We ran DFT (r2SCAN) on Tl2CdCl2F2 in I4/mmm, no. 139 and found that its calculated minimum direct band gap is 3.90 eV and its calculated band gap in the presence of spin-orbit coupling is 3.06 eV.

When Rb3Ba2RuO6 in C2/m, no. 12 is calculated with hybrid DFT (HSE06), the calculated minimum direct band gap is 2.92 eV.

When K4HgAs2 in R-3m, no. 166 is calculated with hybrid DFT (HSE06), the calculated minimum direct band gap is 1.49 eV, the calculated band gap in the presence of spin-orbit coupling is 1.41 eV and the calculated SOC-corrected minimum direct gap is 1.41 eV.

We ran hybrid DFT (HSE06) on ordered Zr0.75Ti0.25O2 in I-42m, no. 121 and found that its calculated minimum direct band gap is 5.26 eV, its calculated band gap in the presence of spin-orbit coupling is 5.20 eV, its mass per unit volume is 5.67 g/cc and its decomposition energy (negative if stable) is 34 meV atom⁻¹.

When CsLaMnS3 in Cmcm, no. 63 is calculated with hybrid DFT (HSE06), the calculated minimum direct band gap is 3.10 eV.

When Rb2KCaBr5 in Immm, no. 71 is calculated with r2SCAN+rVV10, the calculated minimum direct band gap is 4.25 eV.

We ran hybrid DFT (HSE06) on CuIrF6 in C2/c, no. 15 and found that its calculated minimum direct band gap is 2.06 eV.

We ran hybrid DFT (HSE06) on TlBa2Nb3O10 in P4/mmm, no. 123 and found that its calculated minimum direct band gap is 3.23 eV, its calculated band gap in the presence of spin-orbit coupling is 2.82 eV and its calculated SOC-corrected minimum direct gap is 3.17 eV.

We ran hybrid DFT (HSE06) on Ba3Ta2O8 in R-3m, no. 166 and found that its calculated minimum direct band gap is 6.11 eV.

When C20H20CdN2O8 in P-1, no. 2 is calculated with hybrid DFT (HSE06), the calculated minimum direct band gap is 2.64 eV and the calculated band gap in the presence of spin-orbit coupling is 2.63 eV.

When LaSb3Te7Se2 in C2221 is calculated with HSEsol, the calculated minimum direct band gap is 1.26 eV, the calculated band gap in the presence of spin-orbit coupling is 0.94 eV, the mass per unit volume is 5.86 g/cc and the decomposition energy (negative if stable) is 138 meV atom⁻¹.

We ran hybrid DFT (HSE06) on ZnBeS2 in Pmc21, no. 26 and found that its calculated minimum direct band gap is 4.52 eV and its calculated band gap in the presence of spin-orbit coupling is 4.40 eV.

When K3Hg(NO2)4(NO3) in Pnma, no. 62 is calculated with hybrid DFT (HSE06), the calculated minimum direct band gap is 4.23 eV, the calculated band gap in the presence of spin-orbit coupling is 4.22 eV and the calculated SOC-corrected minimum direct gap is 4.22 eV.

When W4MoO12 in P1 is calculated with r2SCAN+U, the calculated minimum direct band gap is 0.56 eV and the calculated band gap in the presence of spin-orbit coupling is 0.49 eV.

When Pt3CrO8 in P63mc, no. 186 is calculated with hybrid DFT (HSE06), the calculated minimum direct band gap is 0.95 eV.

When BeGeAs2 in I-42d is calculated with hybrid DFT (HSE06), the calculated minimum direct band gap is 1.69 eV and the calculated band gap in the presence of spin-orbit coupling is 1.17 eV.

When tolbachite (CuCl2) in C2/m is calculated with hybrid DFT (HSE06), the calculated minimum direct band gap is 2.97 eV.

We ran QSGW with the vertex on 1T-PtS2 (on the r2SCAN+rVV10 structure) and found that its calculated minimum direct band gap is 1.44 eV.

When Co2As2O5 in P-1, no. 2 is calculated with hybrid DFT (HSE06), the calculated minimum direct band gap is 3.87 eV.

When CaTiN2 in R-3m, no. 166 is calculated with hybrid DFT (HSE06), the calculated minimum direct band gap is 2.06 eV and the calculated band gap in the presence of spin-orbit coupling is 0.84 eV.

We ran hybrid DFT (HSE06) on K2Sc2P2O in I4/mmm, no. 139 and found that its calculated minimum direct band gap is 0.74 eV, its calculated band gap in the presence of spin-orbit coupling is 0.62 eV and its calculated SOC-corrected minimum direct gap is 0.74 eV.

When NiSb2O4 in P42/mbc, no. 135 is calculated with hybrid DFT (HSE06), the calculated minimum direct band gap is 3.18 eV and the calculated band gap in the presence of spin-orbit coupling is 2.99 eV.

We ran hybrid DFT (HSE06) on TlSnS3 in P-1 and found that its calculated minimum direct band gap is 2.30 eV and its calculated band gap in the presence of spin-orbit coupling is 1.98 eV.

When MgV8(PO4)12 in P1, no. 1 is calculated with hybrid DFT (HSE06), the calculated minimum direct band gap is 2.10 eV.